formula  space group  system  method  remark  result
CaCuScS3  Pnma  -  r²SCAN  -  volume per atom 19.0 Å^3/atom
ScPd8In2  C2/m  -  r²SCAN  -  imaginary dielectric function ε2 (interband only) at 0.5 eV 90; imaginary dielectric function ε2 (interband only) at 0.75 eV 58; imaginary dielectric function ε2 (interband only) at 1 eV 37; imaginary dielectric function ε2 (interband only) at 1.25 eV 28; imaginary dielectric function ε2 (interband only) at 1.5 eV 23; imaginary dielectric function ε2 (interband only) at 2 eV 19
La8AgGa2  C2/m  -  r²SCAN  -  g(EF) 0.88 per eV per atom
hexagonal GST  -  n-type carriers  r²SCAN+SOC  The undoped crystal's own electrons and holes change the coefficient by 10 μV/K or more up to 10¹⁸ per cm³ at 300 K, up to 10¹⁹ at 600 K and up to 10²⁰ at 900 K, and the second set's often at heavier doping and lower temperature too. Those values, of which some even have their sign reversed, hang on the gap, and on giving electrons and holes the same relaxation time. r2SCAN usually makes a gap too narrow. HSE06 gives these bands a gap of 0.25 eV  900 K Seebeck coefficient when doped to 1e+21 carriers per cubic centimeter -126 μV K⁻¹
SrYPt2  Pmn21  -  r²SCAN  -  imaginary dielectric function ε2 (interband only) at 3 eV 15; imaginary dielectric function ε2 (interband only) at 5 eV 6.2
BiSb3Se6  P21/m  -  r²SCAN+rVV10 and r²SCAN  -  frequency of the strongest IR mode 82 cm-1; infrared intensity IIR of the strongest IR-active phonon 1749 km/mol; total infrared intensity 5015 km/mol; ωLO,max 215 cm-1
Mg2Ag2Ga  C2/m  -  r²SCAN  -  ε1 at 633 nm -15; optical dielectric constant (imaginary part, 633 nm) 25
K3InP2  Ibam  -  r²SCAN+rVV10 shifted to the HSE06 gap  -  index of refraction for a-polarized light (589 nm) 2.86; refractive index along the b axis at 589 nm 2.90; refractive index at 589 nm for light polarized along c 2.97
Ba2BiTe  Cmcm  -  r²SCAN+rVV10  -  D(EF) with spin-orbit interaction 0.31 per eV per atom
TiO2 (titanium dioxide)  P42/mnm  lanthanum interstitial migration, rutile, q = +3  r²SCAN  The r2SCAN search in the smaller supercell gave a path whose top lies 0.3 eV above this path's highest saddle in that same cell; r2SCAN's barrier changed by -0.38 eV from the smaller supercell to the larger, so it may not be converged in the cell's size; In r2SCAN a form with the displaced host atom further from the guest, or the host further rearranged, lies up to 0.7 eV below the lowest compact form  E_mig for 3D diffusion 1.43 eV
BaYCuTe3  Cmcm  holes  HSE06+SOC  -  900 K Seebeck coefficient when doped to 1e+18 carriers per cubic centimeter 534 μV K⁻¹; 900 K Seebeck coefficient when doped to 1e+19 carriers per cubic centimeter 372 μV K⁻¹; 900 K Seebeck coefficient when doped to 1e+20 carriers per cubic centimeter 196 μV K⁻¹; 900 K Seebeck coefficient when doped to 1e+21 carriers per cubic centimeter 60 μV K⁻¹
La3Ni2PtSn3  P-62m  -  r²SCAN  -  mean imaginary part of the interband dielectric function from 800 to 2500 nm 23
ZnCr2GeO6  R3  -  r²SCAN+U  -  Pugh's ductility index (B/G) 2.12; longitudinal elastic wave velocity (vl) 7.88 km s⁻¹; transverse speed of sound 4.24 km s⁻¹; average speed of sound 4.73 km s⁻¹; Debye temperature θD 659 K; minimum lattice contribution to the thermal conductivity 2.0 W m⁻¹ K⁻¹
Mg2ZnSb2  P3m1  -  r²SCAN  -  largest squared electromechanical coupling factor for thickness-shear vibration 16.6 %; thin-film piezo coefficient e31f (max.) 0.95 C/m²; highest piezoelectric harvester figure of merit 2.7 GPa
Rh12Ir3Pt  P4/mmm  -  r²SCAN  -  ⟨q_Bader⟩(Rh) 0.07 e; ⟨q_Bader⟩(Ir) -0.17 e; ⟨q_Bader⟩(Pt) -0.34 e
Cu2MoO5  C2/m  (100) surface, ending in 2 O over Cu, from the bulk band edges  r²SCAN  -  surface EA 5.19 eV